[r2SCAN] strontium hafnium nitride (SrHf2N3) in No. 164: minimum plasma frequency over polarization directions = 4.20 eV, ωp,mid/ωp,max (principal values) = 1, fraction of incident solar radiation absorbed by a flat surface = 48 %, visible light transmittance of a film 200 nm thick = 20 %, −ε1/ε2 at 555 nm = 0.00, reflectance at 555 nm = 5 %